Experimental results

formula, source, unit-cell volume
"Nd (β, bcc, Im-3m, 2 atoms per cell, above 863 C)", measured, "70.44 Å³, or 35.22 Å³ per atom"